## Ni-Ru-Ir compound Ni2RuIr2 (Immm, No. 71)
DFT-r2SCAN results
heat of formation: 0.03 eV per atom

## Pd2O(SO4) (I41/a, No. 88)
DFT-r2SCAN results
mean atomic volume: 12.0 Å³/atom

## copper aluminum telluride CuAl5Te8 (F-43m, No. 216)
r2SCAN+rVV10 results
average net Bader charge per Cu atom: 0.24 e
average net Bader charge per Al atom: 1.96 e
average net Bader charge per Te atom: -1.25 e

## lithium rhodium silicide Li2RhSi2 (R-3m, No. 166)
DFT-r2SCAN results
EFG Vzz (Si): 4.16 ×10²¹ V/m²
EFG asymmetry parameter η at the Si site: 0.00

## Ti6In2N (P4/mmm), Sn substituting for Ti (14-fold site), 4.17% Sn
DFT-HSE06 results
N(E) within ~0.4 eV of EF: 0.764 states/eV per atom

## Sr-Mg-Ga compound Sr2Mg3Ga (R-3m, No. 166)
DFT-r2SCAN results
elastic modulus c11: 59.3 GPa
elastic modulus c12: 18.5 GPa
elastic modulus c13: 15.1 GPa
elastic modulus c33: 61.7 GPa
elastic modulus c44: 20.7 GPa
elastic modulus c14: 4.8 GPa

## Hf2Pd9Cu (P4/mmm)
DFT-r2SCAN results
N_5d(EF) of Hf in states/(eV·Hf atom): 0.24
N_4d(EF) of Pd in states/(eV·Pd atom): 0.47
N_3d(EF) of Cu in states/(eV·Cu atom): 0.26

## Na2MgF4 (Pbam)
DFT-HSE06 results
calculated bandgap: 8.84 eV

## KNa2LaBr6 (R3)
r2SCAN+rVV10 results
energy above the ground-state hull: 58 meV per atom
cohesive energy (E_coh): 3.62 eV per atom
ρ_calc: 3.49 g cm⁻³

## Ba-Ag-Ga compound Ba2Ag6Ga3 (P-62m, No. 189)
DFT-r2SCAN results
average net Bader charge per Ba atom: 1.26 e
average net Bader charge per Ag atom: -0.37 e
average net Bader charge per Ga atom: -0.11 e

## zirconium vanadium sulfide ZrV4S8 (P63/mmc, No. 194)
DFT-r2SCAN results
m* of holes parallel to the (001) plane: 2.1 mₑ
c-axis hole mass mh,c: 4.0 mₑ

## gadolinium titanium oxide Gd2TiO5 (P21/c, No. 14)
DFT-HSE06 results
ε_inf: 3.82
refraction index: 1.95
double refraction: 0.116
electronic zero-frequency reflectivity R(0): 0.104
electronic polarizability volume: 13.3 Å³ per formula unit

## strontium platinum palladium silicide Sr2Pt3PdSi4 (P-4m2, No. 115), neutral Sr-on-Pt antisite (4-fold site), 30-atom cell, from the pure elements
DFT-PBEsol results
formation enthalpy: 3.15 eV

## La-Ga-Sn compound La3Ga2Sn2 (Immm, No. 71)
DFT-r2SCAN results
heat of formation: -0.85 eV per atom

## Mn-Ni-Zn compound Mn15Ni16Zn (Fm-3m, No. 225), (311) facet
DFT-r2SCAN results
surface formation energy: 2.28 J/m2

## yttrium bismuth oxide YBiO3 (R3c, No. 161)
DFT-r2SCAN results
energy above the ground-state hull: 65 meV per atom
cohesive energy (E_coh): 5.52 eV per atom
ρ_calc: 7.23 g cm⁻³
spin-orbit-corrected formation energy per atom: -2.444 eV per atom

## La3Ni2B2N3 (I4/mmm, No. 139)
DFT-r2SCAN results
electron-phonon resistivity at 300 K: 28.0 uOhm cm

## C20H16N4O4 (P-1, No. 2)
r2SCAN+rVV10 shifted to the HSE06 gap results
refractive index at 589 nm in a direction 26° from the a axis: 1.58
refractive index n for 589 nm light polarised at 39° to the c axis: 2.02
RI at 589 nm (vibration direction 35° from b): 2.24

## SrZnOS (P63mc)
DFT-PBEsol results
θD from elastic constants: 336.7 K

## V4Mo2O13 (P1)
r2SCAN+U results
electron band mass: 5.40 mₑ

## NiTiTeO6 (P42nm, No. 102), temperature: 300, grain: 50
DFT-HSE06 results
remark: without scattering by spins
lattice thermal conductivity (LTC) along the highest-LTC direction, HSE06-BTE, 300 K: 14.90 W m⁻¹ K⁻¹
mean phonon thermal conductivity κph at 300 K for isotopically pure material (Boltzmann transport, HSE06): 14.98 W m⁻¹ K⁻¹
a-axis lattice thermal conductivity at 300 K (BTE, HSE06): 14.90 W m⁻¹ K⁻¹
lattice thermal conductivity κb at 300 K from HSE06 BTE calculations: 14.90 W m⁻¹ K⁻¹
lattice thermal conductivity along the c axis at 300 K (BTE, HSE06): 14.32 W m⁻¹ K⁻¹

## CuIn3P2S2 (P-4m2)
HSE06 with spin–orbit coupling results
Seebeck coefficient at zero doping and T = 600 K: -653 μV K⁻¹
Seebeck coefficient at zero doping and T = 900 K: -438 μV K⁻¹

## thallium silver uranium telluride TlAgUTe3 (Cmcm, No. 63)
r2SCAN+rVV10 results
number of electrons in occupied 5f states per U atom: 3.0
U 5f-band center vs. EF (occupied states): -0.84 eV
number of electrons in occupied 5s states per Te atom: 1.7
Te 5s-band center vs. EF (occupied states): -11.00 eV
number of electrons in occupied 5p states per Te atom: 4.3
Te 5p-band center vs. EF (occupied states): -2.44 eV

## Al2TeSe2 (I41md, No. 109), at 300 K
r2SCAN+rVV10 results
phonon thermal conductivity along the a axis: 3.6 W m⁻¹ K⁻¹
κL along b: 3.6 W m⁻¹ K⁻¹
lattice thermal conductivity along [001]: 3.9 W m⁻¹ K⁻¹